Computed values

[DD-RSH-CAM] tetragonal rutile tin dioxide, N interstitial (remark: further charges may be stable): 0–0 transition energy for electron capture starting from charge state +3 = 2.25 eV, average phonon energy ⟨ħω⟩ for electron trapping at a defect of charge +3 = 100 meV, classical electron capture barrier for charge state +3 = 0.08 eV